N2 Sn1 Y1 (R3̄m)
functional: r²SCAN+D3(BJ)-ATM
computed band gap: 0.0 eV

orthorhombic SrBi₂Nb₂O₉
functional: r²SCAN
electron mass (along c): 0.54 m_e
electron mass (along b): 0.83 m_e

Rb2NpNbO6 (Fm-3m)
functional: r²SCAN
electron density of states mass: 6.5 m_e
effective density of conduction states at 300 K: 4.2e+20 per cm³
distance to the next conduction band of its spin: 0.00 eV
hole mass: 2.4 m_e
hole density of states mass: 3.2 m_e
effective density of valence states at 300 K: 1.4e+20 per cm³

B4 W3 Y1 (Pmm2)
functional: r²SCAN
colour CIELAB (L*): 79
colour CIELAB (a*): -2
colour CIELAB (b*): 5
colour CIELAB (C*): 6

Al1 Co1 Ru2 (P4/mmm)
functional: r²SCAN
density: 9.232 g/cm³
mean distance to the nearest neighbour: 2.562 Å
lattice constant a: 4.180 Å
lattice constant c: 2.965 Å
mean distance from the Co site to its 8 nearest neighbours: 2.562 Å

Al2 Cu13 S16 Sn1 (I4̄2m)
functional: r²SCAN
formation energy: -0.5 eV per atom

As1 Ga1 (F4̄3m), diffusion of the Se_As-V_As complex, zinc-blende, charge state -2
functional: r²SCAN
migration barrier (in all three dimensions): 3.15 eV
top of the highest hop in which the guest moves: 3.04 eV

Zr7Rh2Pt2 (Imm2)
functional: r²SCAN
states at the Fermi level per eV per atom of its element (Zr 4d): 1.02
states at the Fermi level per eV per atom of its element (Rh 4d): 0.27
states at the Fermi level per eV per atom of its element (Pt 5d): 0.21

Zn2Sn2AsP3 (C2), Ni on Sn's site
functional: r²SCAN with HSE06 band edges
remark: further charges may be stable
transition level above valence band (-1/-2): 0.98 eV
transition level below conduction band (-1/-2): 0.42 eV

La2ZnSnS5 (Cmc21)
functional: r²SCAN
energy above hull: 83 meV/atom
cohesive energy: 4.68 eV/atom
density: 4.95 g/cm³
formation energy with spin-orbit coupling: -1.639 eV/atom

Ca1 Mg1 N3 Ta1 (P2₁/m)
functional: r²SCAN
cohesive energy with spin-orbit coupling: 5.62 eV/atom

rammelsbergite (NiAs₂) (Pnnm)
functional: r²SCAN
electron phonon coupling lambda: 0.23
three lowest branches share of lambda: 31 %
superconducting temperature: 0.00 K
superconducting temperature anisotropic: 0.00 K
Sommerfeld coefficient with phonon enhancement: 3.7 mJ/(K² mol of formula units)
states of both spins at Fermi level: 0.43 per eV per atom

Mg2Au2Ag (P4/mbm), Li substituting for Ag, 1 in 8
functional: r²SCAN
lattice constant a: 7.532 Å
lattice constant c: 3.247 Å
mean distance from the doped site to its 14 nearest neighbours: 3.236 Å
change in volume per atom: 0.203 %

Au2 Mg1 Y1 (P6₃/mmc)
functional: SOGGA11
density of states within about 0.2 eV of the Fermi level: 0.641 states/eV per atom

Bi2 O2 S1 (I4/mmm), oxygen vacancy
functional: DD-RSH-CAM
remark: further charges may be stable; By its imaginary polar vibration the perfect crystal would distort at 0 K, and these numbers are for the undistorted form
transition level above valence band (+2/+1): 1.52 eV
transition level below conduction band (+2/+1): 0.00 eV
transition level above valence band (+1/0): 1.52 eV
transition level below conduction band (+1/0): 0.00 eV

C1 Nb2 (Pnma)
functional: r²SCAN
bulk modulus: 238 GPa

C1 Ga1 Ti3 (P4/mbm)
functional: r²SCAN
volume: 14 Å³ per atom

Al2 O3 S3 Si2 (P1)
functional: DD-r²SCANH
computed band gap: 4.2 eV

Hg1 Mg3 S4 (Pmn2₁)
functional: r²SCAN
electron Frohlich coupling: 1.12
electron polaron binding: 41 meV
electron polaron mass: 0.36 m_e
hole Frohlich coupling: 2.57
hole polaron binding: 97 meV
hole polaron mass: 3.1 m_e

Na2Cr2TiSe6 (C2/m)
functional: r²SCAN
site moments (Cr): 2.91 μB
site moments (Ti): 0.08 μB

Al2 Ba1 Te4 (P4/nbm), aluminum-on-tellurium antisite, growth conditions giving the lowest defect formation energy
functional: r²SCAN+rVV10 with HSE06 band edges
remark: further charges may be stable
formation energy with Fermi level in mid gap: 2.88 eV

Ag1 Gd2 Hg1 (Fm3̄m)
functional: r²SCAN
reflectance (450 nm): 41 %
reflectance (550 nm): 49 %
reflectance (633 nm): 47 %
reflectance (650 nm): 47 %

O7 Pb3 Ti2 (I4/mmm)
functional: r²SCAN + SOC
undoped carriers of each sign (900 K): 2.6e+15 per cm³

Ba2 Mg1 O7 Si2 (P4̄2₁m), substitutional nitrogen impurity at the oxygen site, on the 2c site with fractional coordinates (0, 0.5, 0.86)
functional: HSE
transition level above valence band (+1/0): 0.90 eV
transition level below conduction band (+1/0): 5.37 eV
transition level above valence band (0/-1): 2.55 eV
transition level below conduction band (0/-1): 3.72 eV